La2NiPd4Ga3 (P-4m2) by DFT (r2SCAN) → Fermi-level density of states 0.68 per eV per atom
rhombohedral La2MnNiO6, Co(Ni), on 1 of 4 sublattice sites by PBEsol+DMFT → largest local d moment surviving at long times in the paramagnet 2.968 μ_B, largest instantaneous d-electron local moment 3.156 μ_B
PdGeO4 (C2/m), electrons by HSE06 + SOC → thermoelectric power at 300 K and a carrier density of 1e+18 cm⁻³ -604 μV/K, thermoelectric power at 300 K and a carrier density of 1e+19 cm⁻³ -406 μV/K, thermoelectric power at 300 K and a carrier density of 1e+20 cm⁻³ -211 μV/K, thermoelectric power at 300 K and a carrier density of 1e+21 cm⁻³ -48 μV/K
UBC (Cmcm) by DFT (PBEsol) → volume per atom 12 Å³ per atom
Cr3Ga/6H-SiC(000-1) by DFT (r2SCAN) → interface energy 2.41 J/m2
SnGe3Se4 (Pm) by DFT (r2SCAN) → powder SHG coefficient 54.7 pm/V, d_max for E(2ω) ∥ E(ω) 91.1 pm/V, Miller's delta 0.028 pm/V
Ga5P3Se3 (Pmm2), Si on Ga's site, site 1a at 0 0 0, in the growth that favours it most by r2SCAN with HSE06 band edges (remark: further charges may be stable) → energy of formation for net charge +1 with the electron chemical potential at the VBM 0.01 eV, energy of formation for net charge -1 with the electron chemical potential at the VBM 3.03 eV
TiNbWAl5 (P4/mmm), Ta(W), on 1 of 4 sublattice sites by DFT (PBEsol) → electronic density of states near the Fermi level (within about 0.4 eV) 0.526 states/eV per atom